ordered Cs0.5Rb0.5SH in I4/m, #87; full matrix elements in PBEsol, on HSE06's bands; electron mobility μe (full matrix elements): 41 cm²/Vs